| compound | space group | system | functional | cell volume per atom [Å³ per atom] |
|---|---|---|---|---|
| C2 Se1 Sn1 Ta4 | #187 | +1.5% [1-100] uniaxial strain | r2SCAN meta-GGA | 15.4 |